Computed values

- La2MgPt3Ga4 in P-4m2: r2SCAN electronic density of states at the Fermi level N(E_F) 0.54 per eV per atom
- tetragonal Ca2Zn3Al5 in P-4m2: r2SCAN electronic density of states at the Fermi level N(E_F) 0.27 per eV per atom
- monoclinic PdPtBi in C2/m: r2SCAN electronic density of states at the Fermi level N(E_F) 0.51 per eV per atom
- orthorhombic La3Ag9Zn2 in Immm: r2SCAN electronic density of states at the Fermi level N(E_F) 0.54 per eV per atom
- hexagonal Nb6CoGa2 in P-62m: r2SCAN electronic density of states at the Fermi level N(E_F) 0.57 per eV per atom
- orthorhombic Sr3Pd2In9 in Immm: r2SCAN electronic density of states at the Fermi level N(E_F) 0.35 per eV per atom
- tetragonal Sc2RhAl in P4/mmm: r2SCAN electronic density of states at the Fermi level N(E_F) 0.53 per eV per atom
- monoclinic Ba5PdN in C2/c: r2SCAN electronic density of states at the Fermi level N(E_F) 0.58 per eV per atom
- Sc3Ir4Al8 in Fm-3m: r2SCAN electronic density of states at the Fermi level N(E_F) 0.47 per eV per atom
- tetragonal La2Sc2Si2C in I4/mmm: r2SCAN electronic density of states at the Fermi level N(E_F) 0.084 per eV per atom
- tetragonal Ca2Rh2GeSi in P4mm: r2SCAN electronic density of states at the Fermi level N(E_F) 0.46 per eV per atom
- tetragonal La2NiIr3Si4 in P-4m2: r2SCAN electronic density of states at the Fermi level N(E_F) 0.59 per eV per atom
- cubic YNiPdSn in F-43m: r2SCAN electronic density of states at the Fermi level N(E_F) 0.56 per eV per atom
- orthorhombic ScPtSi in Pnma: r2SCAN electronic density of states at the Fermi level N(E_F) 0.37 per eV per atom
- tetragonal Hf4FeP in P4/mcc: r2SCAN electronic density of states at the Fermi level N(E_F) 0.69 per eV per atom
- cubic Sc4Ru7Ge6 in Im-3m: r2SCAN electronic density of states at the Fermi level N(E_F) 0.67 per eV per atom
- SrNiZn2 in Cmcm: r2SCAN electronic density of states at the Fermi level N(E_F) 0.57 per eV per atom
- monoclinic Ta3CS3 in P21/m: r2SCAN electronic density of states at the Fermi level N(E_F) 0.27 per eV per atom
- tetragonal Y2PdAu3Ge4 in P-4m2: r2SCAN electronic density of states at the Fermi level N(E_F) 0.35 per eV per atom
- orthorhombic ErNiGe in Pnma: r2SCAN electronic density of states at the Fermi level N(E_F) 0.51 per eV per atom
- orthorhombic NbVAs in Pnma: r2SCAN electronic density of states at the Fermi level N(E_F) 0.64 per eV per atom
- Sr2NpPuN4 in P2/m: r2SCAN electronic density of states at the Fermi level N(E_F) 0.097 per eV per atom
- orthorhombic Ti4FeRu in Amm2: r2SCAN electronic density of states at the Fermi level N(E_F) 0.72 per eV per atom
- tetragonal ScIrAu2 in P4/mmm: r2SCAN electronic density of states at the Fermi level N(E_F) 0.17 per eV per atom